First-principles data

## monoclinic magnesium zinc sulfide Mg2ZnS3 (Cc)
HSE results
calculated smallest direct band-gap energy Eg,dir: 4.14 eV

## hexagonal YMnO3 (P6_3cm)
r²SCAN results
calculated smallest direct band-gap energy Eg,dir: 0.99 eV
measured: optical gap = 1.28 eV (hexagonal, single crystal, 298 K, absorption edge)

## monoclinic Cr(PO4)F (C2/c)
HSE results
calculated smallest direct band-gap energy Eg,dir: 1.34 eV

## triclinic rubidium rhodium neptunium oxide Rb2RhNp3O12 (P-1)
HSE results
calculated smallest direct band-gap energy Eg,dir: 1.53 eV